{"compound": "tetragonal HfGeO4", "space_group": "I4_1/a", "method": "PBEsol", "unit cell volume (Z = 4) [Å³]": 244.8}
{"compound": "La2ScMgSb2", "space_group": "P-4m2", "method": "r2SCAN+rVV10", "cell volume [Å³]": 169.0, "number of atoms in the cell": 6}
{"compound": "tetragonal TiTa2W3", "space_group": "P4/mmm", "method": "EAM (force field)", "cell volume V [Å³]": 100.4, "number of atoms in the cell": 6, "volume per atom [Å³]": 16.74}
{"compound": "rhombohedral Mg5S4Se", "space_group": "R3m", "method": "PBE", "unit-cell volume (hexagonal axes) [Å³]": 713.4, "number of formula units Z": 3}